crystal & symmetry & theory & result \\
\hline
V$_{2}$Ta$_{2}$C$_{3}$ & C2/m, monoclinic & r2SCAN meta-GGA & lightness (L*) 77; CIELAB a* (+ red, − green) 0.00; CIELAB b* 3; chroma (C*$_{ab}$) 3 \\
AlZn$_{11}$La & C2/m, monoclinic & r2SCAN meta-GGA & lightness (L*) 89; CIELAB a* (+ red, − green) -2; CIELAB b* 1; chroma (C*$_{ab}$) 2 \\
AlGe & P$\bar{1}$, triclinic & r2SCAN meta-GGA & lightness (L*) 79; CIELAB a* (+ red, − green) 0.00; CIELAB b* -1; chroma (C*$_{ab}$) 1 \\
Y$_{3}$TeSe$_{2}$ & P$\bar{3}$m1, trigonal & r2SCAN+rVV10 & lightness (L*) 75; CIELAB a* (+ red, − green) 4; CIELAB b* 53; chroma (C*$_{ab}$) 53 \\
CuHf$_{2}$Sb$_{3}$ & P$\bar{4}$m2, tetragonal & r2SCAN meta-GGA & lightness (L*) 72; CIELAB a* (+ red, − green) 8; CIELAB b* 4; chroma (C*$_{ab}$) 8 \\
NiSrBaO$_{4}$ & I4mm, tetragonal & r2SCAN+U & lightness (L*) 53; CIELAB a* (+ red, − green) -1; CIELAB b* 3; chroma (C*$_{ab}$) 3 \\
AlNbMn$_{2}$ & Fm$\bar{3}$m, cubic & r2SCAN meta-GGA & lightness (L*) 75; CIELAB a* (+ red, − green) 2; CIELAB b* -2; chroma (C*$_{ab}$) 3 \\
Sr2ZnBiN & P4/mmm & r2SCAN meta-GGA & lightness (L*) 65; CIELAB a* (+ red, − green) 2; CIELAB b* -5; chroma (C*$_{ab}$) 6 \\
Y6As2PSe3 & C2/m & r2SCAN meta-GGA & lightness (L*) 48; CIELAB a* (+ red, − green) -10; CIELAB b* -15; chroma (C*$_{ab}$) 18 \\
rock-salt holmium monoselenide & Fm$\bar{3}$m, cubic & r2SCAN meta-GGA & lightness (L*) 84; CIELAB a* (+ red, − green) 2; CIELAB b* 41; chroma (C*$_{ab}$) 41 \\
SrMo4O12 & Im-3m & r2SCAN+U & lightness (L*) 38; CIELAB a* (+ red, − green) -3; CIELAB b* -29; chroma (C*$_{ab}$) 29 \\
IrNi$_{2}$La & R$\bar{3}$m, rhombohedral & r2SCAN meta-GGA & lightness (L*) 80; CIELAB a* (+ red, − green) 2; CIELAB b* 3; chroma (C*$_{ab}$) 3 \\
Pd$_{3}$Y$_{4}$ & R$\bar{3}$m, rhombohedral & r2SCAN meta-GGA & lightness (L*) 74; CIELAB a* (+ red, − green) 0.00; CIELAB b* 11; chroma (C*$_{ab}$) 11 \\
Bi$_{3}$Sb & R3m, rhombohedral & r2SCAN+rVV10 & lightness (L*) 91; CIELAB a* (+ red, − green) -2; CIELAB b* -1; chroma (C*$_{ab}$) 2 \\
CuPd$_{2}$Mo & P4/mmm, tetragonal & r2SCAN meta-GGA & lightness (L*) 83; CIELAB a* (+ red, − green) 0.00; CIELAB b* -2; chroma (C*$_{ab}$) 2 \\
InZnMg$_{6}$Ba$_{2}$ & R$\bar{3}$m, rhombohedral & r2SCAN meta-GGA & lightness (L*) 84; CIELAB a* (+ red, − green) 1; CIELAB b* 0.00; chroma (C*$_{ab}$) 1 \\
Hf2GaAl & P21/m & r2SCAN meta-GGA & lightness (L*) 74; CIELAB a* (+ red, − green) 1; CIELAB b* 4; chroma (C*$_{ab}$) 4 \\
Pt$_{3}$Ta & P6$_{3}$/mmc, hexagonal & r2SCAN meta-GGA & lightness (L*) 77; CIELAB a* (+ red, − green) 2; CIELAB b* -5; chroma (C*$_{ab}$) 6 \\
Fe4Zn & Fmmm & r2SCAN meta-GGA & lightness (L*) 79; CIELAB a* (+ red, − green) 1; CIELAB b* 5; chroma (C*$_{ab}$) 5 \\
Zn$_{3}$Ba$_{2}$Ge$_{5}$ & Ibam, orthorhombic & r2SCAN meta-GGA & lightness (L*) 77; CIELAB a* (+ red, − green) 2; CIELAB b* -1; chroma (C*$_{ab}$) 2 \\
Ag$_{2}$Pd$_{5}$La$_{5}$ & C2/m, monoclinic & r2SCAN meta-GGA & lightness (L*) 74; CIELAB a* (+ red, − green) 3; CIELAB b* 5; chroma (C*$_{ab}$) 6 \\
Al$_{2}$Zn$_{2}$Ag & R$\bar{3}$m, rhombohedral & r2SCAN meta-GGA & lightness (L*) 93; CIELAB a* (+ red, − green) 1; CIELAB b* 0.00; chroma (C*$_{ab}$) 1 \\
InCu & P6/mmm, hexagonal & r2SCAN meta-GGA & lightness (L*) 87; CIELAB a* (+ red, − green) 1; CIELAB b* -3; chroma (C*$_{ab}$) 3 \\
Pd2RhSb & F-43m & r2SCAN meta-GGA & lightness (L*) 78; CIELAB a* (+ red, − green) 4; CIELAB b* 9; chroma (C*$_{ab}$) 10 \\
IrCoTiGe & I$\bar{4}$m2, tetragonal & r2SCAN meta-GGA & lightness (L*) 79; CIELAB a* (+ red, − green) 3; CIELAB b* 0.00; chroma (C*$_{ab}$) 3 \\
Bi$_{3}$Nb$_{12}$Sb & Pmmm, orthorhombic & r2SCAN meta-GGA & lightness (L*) 81; CIELAB a* (+ red, − green) -3; CIELAB b* 2; chroma (C*$_{ab}$) 3 \\
AlZn$_{2}$Sc$_{3}$ & Cmmm, orthorhombic & r2SCAN meta-GGA & lightness (L*) 78; CIELAB a* (+ red, − green) 1; CIELAB b* 5; chroma (C*$_{ab}$) 5 \\
Sr$_{2}$GeN$_{2}$ & Cmce, orthorhombic & r2SCAN meta-GGA & lightness (L*) 52; CIELAB a* (+ red, − green) 0.00; CIELAB b* -8; chroma (C*$_{ab}$) 8 \\
RhRu$_{5}$ & Amm2, orthorhombic & r2SCAN meta-GGA & lightness (L*) 88; CIELAB a* (+ red, − green) -2; CIELAB b* -1; chroma (C*$_{ab}$) 2 \\
TaBa$_{2}$O$_{4}$ & I4/mmm, tetragonal & r2SCAN meta-GGA & lightness (L*) 29 \\
Sn$_{2}$Ag$_{2}$Sr & P4/nmm, tetragonal & r2SCAN meta-GGA & lightness (L*) 71; CIELAB a* (+ red, − green) 18; CIELAB b* 2; chroma (C*$_{ab}$) 18 \\
Al$_{4}$MgSr & P6/mmm, hexagonal & r2SCAN meta-GGA & lightness (L*) 85; CIELAB a* (+ red, − green) 0.00; CIELAB b* -1; chroma (C*$_{ab}$) 1 \\